First-principles data

With revTPSS, we obtain for CsCaSbCl6 (P312) (+1% biaxial strain in the (0001) plane) an onset of strong absorption (10 per μm) of 3.716 eV, a reflectance at 589 nm of 9.570 %, a refractive index at 589 nm of 1.896, an extinction coefficient at 589 nm of 0.000, a refractive index at 193 nm of 0.432 and an extinction coefficient at 193 nm of 0.494. Calculations on C14H9BrOS (P21) with r²SCAN+rVV10 yield an electron density of states mass of 2.7 m_e, an effective density of conduction states at 300 K of 1.1e+20 per cm³, a distance to the next conduction band of 0.00 eV, a hole mass of 10 m_e, a hole density of states mass of 13 m_e and an effective density of valence states at 300 K of 1.1e+21 per cm³. Calculations on TaW3 (#65) with r²SCAN yield a states at Fermi level with spin-orbit coupling of 0.38 per eV per atom and a cohesive energy with spin-orbit coupling of 7.64 eV/atom. Calculations on KGaPH (#156) with r²SCAN yield a mean on site force constant (K) of 37 N/m, a mean on site force constant (Ga) of 174 N/m, a mean on site force constant (P) of 153 N/m and a mean on site force constant (H) of 74 N/m. Calculations on gadolinium(III) oxide (Gd2O3) (#206) with r²SCAN yield a highest mode slope of 5.4 cm-1/GPa, a highest mode Gruneisen parameter of 1.34, a least Gruneisen parameter of modes from 50 cm-1 of -1.0 and a bulk modulus of 142 GPa. As measured, Gd2O3 (Ia-3) has a bulk modulus of 134 GPa (C-type cubic, B0' fixed at 4). Calculations on the As–As complex (As_B–As_B) in cubic boron monoarsenide with HSE06 (remark: another spin is within 0.1 eV) yield a net spin moment (charge +2) of 0 μB. With r²SCAN+SOC, we obtain for hole transport in BiSbTe3 (#160) (remark: The undoped crystal's own electrons and holes change the coefficient by 10 μV/K or more up to 10¹⁹ per cm³ at 300 K, up to 10²⁰ at 600 K and up to 10²⁰ at 900 K, and the second set's often at heavier doping and lower temperature too. Those values hang on the gap, and on giving electrons and holes the same relaxation time. r2SCAN usually makes a gap too narrow. HSE06 gives these bands a gap of 0.06 eV) a Seebeck coefficient at 600 K (doping 1e+18 per cm³) of 30 μV/K, a Seebeck coefficient at 600 K (doping 1e+19 per cm³) of 77 μV/K, a Seebeck coefficient at 600 K (doping 1e+20 per cm³) of 169 μV/K and a Seebeck coefficient at 600 K (doping 1e+21 per cm³) of 70 μV/K. Calculations on AgAlGeS4 (#82) with r²SCAN yield a mean phonon frequency (Ag) of 72 cm-1, a mean phonon frequency (Al) of 326 cm-1, a mean phonon frequency (Ge) of 207 cm-1 and a mean phonon frequency (S) of 256 cm-1.